Calculated properties

| Crystal | Symmetry | Functional | Photon energy at which the direct absorption coefficient reaches 1 μm⁻¹ [eV] | Calculated energy difference ΔE (absorption onset minus band gap) [eV] | Photon energy at which the direct absorption coefficient reaches 10 μm⁻¹ [eV] | Direct optical absorption coefficient α at λ = 589 nm [per μm] | Ideal PCE at 0.5 μm absorber thickness (direct transitions only) [%] |
|---|---|---|---|---|---|---|---|
| Pd(BF4)2 | C2/m | r2SCAN+rVV10 shifted to the HSE06 gap | 4.25 | 0.01 | 5.78 | 0.00 | 0.0 |